Computed values

When the Mn-Co-Pt-Ni compound MnCoPt2Ni2 [P2/m] is calculated with PET-OMat-S (machine-learned potential) (remark: without LO-TO splitting), the highest phonon wavenumber at q = 0 (without LO–TO splitting) is 269 cm⁻¹.